First-principles data

Compound  Symmetry  Functional  Remark  Result
Au1 Co2 Mn1 N1  P4/mmm  r2SCAN+rVV10  -  net moment 6.87 μB/formula unit
Co1 Ni1 O5 P1  C2/c  r2SCAN+rVV10  -  magnetic moment 0.00 μB/formula unit
Cs1 Te2 Zr3  P4/mmm  rev-vdW-DF2  -  magnetic moment 0.00 μB/formula unit
Ba1 F6 Mg1 Pb1  I4mm  r2SCAN meta-GGA  -  magnetic moment 0.00 μB/formula unit
Cu2 Gd1 Sn2  P4/nmm  r2SCAN meta-GGA  -  net magnetic moment 0.00 μB per formula unit
RbNb3O2N4  C2/m  r2SCAN+rVV10  -  total magnetic moment per formula unit 0.00 μB
Ir1 Na1 Si1  P4/nmm  r2SCAN+rVV10  -  total spin moment per formula unit 0.00 μB
Ce1 Re3 Ru1 Zr1  P-3m1  DFT (PBE)  -  magnetic moment per formula unit 0.00 μB
Cu2 Ge1 Te4 Zn1  Pmm2  r2SCAN+rVV10  -  total magnetic moment per formula unit 0.00 μB
RhCo  P-6m2  WC  -  magnetic moment 1.90 μB per formula unit
NbSe3  P21/m  RPBE  it relaxed far from the starting structure  total spin moment per formula unit 0.00 μB
Ni2 Rh1 Sb3 Y3  P3m1  r2SCAN meta-GGA  -  net magnetic moment 0.00 μB per formula unit
F18 Na6 Ti2 V1  P-3m1  r2SCAN meta-GGA  another spin order may be lower  net moment per formula unit 1.00 μB
C4H4O3N2  P212121  r2SCAN+rVV10  -  total magnetic moment per formula unit 0.00 μB
As1 Cs1 F6  R-3  r2SCAN meta-GGA  -  magnetic moment 0.00 μB per formula unit
Ca1 O3 Sn1  C2/m  r2SCAN meta-GGA  -  net magnetic moment 0.00 μB/formula unit
HfTaMoSe6  P312  r2SCAN+rVV10  the magnetic order is undecided  magnetic moment per formula unit 0.21 μB
NaTaO3  R-3c  HSE06 hybrid DFT  -  total spin moment per formula unit 0.00 μB
Al3 Ga2 Ni1 Th3  P-62m  r2SCAN meta-GGA  -  magnetic moment 0.00 μB per formula unit
Ba16Y7PdMo8O48  I4/mmm  r2SCAN+U  -  total spin moment 7.00 μB/formula unit
Fe1 Ge1 Mn2  P4/mmm  r2SCAN meta-GGA  -  magnetic moment per formula unit 0.00 μB
As1 Ce1 Rh1  Pnma  r2SCAN meta-GGA  -  net moment 0.00 μB/formula unit
Mn1 Sn2 Te4  C2/m  HSE06 hybrid DFT  doubtful: it relaxed to a cell whose proportions differ from the given one's by over 8%; other calculations of this phase find no net moment  total spin moment 5.00 μB/formula unit
Cu1 Ga2 Rh1 S5  P1  r2SCAN meta-GGA  -  magnetic moment per formula unit 0.00 μB